Computed values

According to PET-OMat-S (machine-learned potential), C49 titanium disilicide [Cmcm, #63] has a unit cell volume (Z = 4) of 172.7 Å³.
According to OFR2, Nb12Fe2PdRu [Fm-3] has a cell volume V of 1049 Å³, a number of formula units Z of 4 and a volume per atom of 16.38 Å³.